We ran r²SCAN+rVV10 on AgMg<sub>2</sub>AlSe<sub>4</sub> (silver magnesium aluminum selenide) [I-42m, No. 121] and found that its rms displacement along one axis at 0 K (Ag) is 0.055 Å, its rms displacement along one axis at 0 K (Mg) is 0.061 Å, its rms displacement along one axis at 0 K (Al) is 0.053 Å and its rms displacement along one axis at 0 K (Se) is 0.046 Å.
When Sr2PtGeN [P21/m] is calculated with r2SCAN, the mean Bader charge (Sr) is 1.43 e, the mean Bader charge (Pt) is -1.58 e, the mean Bader charge (Ge) is 0.47 e and the mean Bader charge (N) is -1.76 e.
We ran HSE06 on a (100)-oriented surface of NiV<sub>2</sub>O<sub>6</sub> (nickel vanadium oxide) [C2/c, No. 15] (2 O termination above V and O, from the bulk band edges) and found that its surface ionization energy is 10.0 eV.
We ran r2SCAN on intermetallic Y<sub>3</sub>Ag [Pnma, No. 62] and found that its net magnetic moment is 0.0 μB per atom.